Computed values

BaGeIrO6 (space group P312) by r2SCAN -> theoretical band gap 0.45 eV
CsBeP (space group P4/nmm) by r2SCAN+rVV10 -> interband ε2 (0.5 eV) 14, interband ε2 (0.75 eV) 4.1, interband ε2 (1 eV) 2.2, interband ε2 (1.25 eV) 1.7, interband ε2 (1.5 eV) 1.5, interband ε2 (2 eV) 1.3
Nb2O2(Se2O5)(SeO3)2 (space group Pc), neutral niobium vacancy defect (Vac_Nb), 2a site (0.35, 0.49, 0.89), Nb-rich conditions by r2SCAN -> unrelaxed formation energy 18.84 eV, change of net moment 1 μB
Mg4Cu2SnGe (space group P-6m2) by PBEsol -> elastic constant C33 77.13 GPa, elastic constant C44 24.39 GPa, Poisson's ratio (Hill average) 0.368, longitudinal speed of sound in a polycrystal 4.210 km/s, transverse speed of sound in a polycrystal 1.925 km/s, elastic Debye temperature 244.5 K
CoPtAl2 (space group P4/mmm) by r2SCAN -> theoretical band gap 0.00 eV
Y3Pd2Si3 (space group Cmcm) by Meep, on r2SCAN -> wire-grid extinction ratio at 248 nm 29.7 dB, wire-grid transmittance at 248 nm 45 %
VIr2Zn (space group P4/mmm) by MACE-MPA-0 (machine-learned potential) (remark: without LO-TO splitting) -> highest zone-center phonon 241 cm-1
Ba2Si3O8 (space group P21) by r2SCAN -> lowest optical phonon at the zone centre (negative if imaginary) 51.70 cm⁻¹, mean electronic relative permittivity 2.684, long-wavelength refractive index (mean over directions) 1.639 [experiment: Ba2Si3O8 (orthorhombic): refractive index = 1.645 (single crystal, at 589 nm, greatest principal value)]
Zn4SeS3 (space group P-43m) by r2SCAN (remark: signs depend on the cell's orientation) -> piezoelectric strain coefficient (d14) -1.9 pC/N
Hf2IrPt5 (space group Pbam) by r2SCAN -> reflectance (450 nm) 55 %, reflectance (550 nm) 49 %, reflectance (633 nm) 54 %, reflectance (650 nm) 55 %
Tm2TeO6 (space group P321) by r2SCAN (remark: 4f moments left out) -> magnetic moment 0.00 μB/atom
K3Na3PbCl8 (space group R-3m) by r2SCAN+rVV10 -> electron effective mass 0.96 m_e
Mg4Mo2O9 (space group C2/c) by r2SCAN+U -> electron effective mass 14.00 m_e
HfFeAl5 (space group P4/mmm), under 5 GPa pressure by WC -> density of states within about 0.2 eV of the Fermi level 0.375 states/eV per atom
NaSb2F7·H2O (space group P21/c) by r2SCAN -> energy above hull 0.0 meV/atom, cohesive energy 3.78 eV/atom, density 4.09 g/cm³, formation energy with spin-orbit coupling -2.251 eV/atom
BiAs (space group Fm-3m) by r2SCAN+rVV10 -> plasmonic quality −ε1/ε2 at 633 nm 3.9, sunlight absorbed by an opaque piece 8 %, daylight through a 10 nm film 13 %, mean interband ε2 from 800 to 2500 nm 229